First-principles data

We ran hybrid DFT (HSE06) on Ag<sub>2</sub>HgGeS<sub>4</sub> (I-42m) and found that its calculated E<sub>gap</sub> is 1.2 eV.
When N on the S site (NS) in antifluorite sodium sulfide is calculated with hybrid DFT (HSE06), the (2+/1+) charge transition level above the VBM is 0.76 eV, the (2+/1+) charge transition level below the CBM is 2.77 eV, the (1+/0) charge transition level above the VBM is 1.24 eV, the (1+/0) charge transition level below the CBM is 2.29 eV, the (0/1-) charge transition level above the VBM is 2.76 eV and the (0/1-) charge transition level below the CBM is 0.76 eV.
When Zr5Rh3 (P63/mcm) is calculated with DFT (r2SCAN), the modulus of rigidity (G) is 33.9 GPa, the Young's modulus is 94.5 GPa, the Poisson's ratio is 0.39, the density is 8.26 g cm⁻³, the modulus of hydrostatic compression is 149 GPa and the universal anisotropy index A^U is 0.22.
We ran r²SCAN shifted to the HSE06 gap on InGa<sub>3</sub>O<sub>6</sub> (P-1) and found that its refractive index extrapolated to infinite wavelength is 1.88, its optical dielectric constant is 3.53, its n at 589 nm is 1.91, its static electronic birefringence is 0.039, its optical anisotropy Δn (589 nm) is 0.036 and its constringence is 35.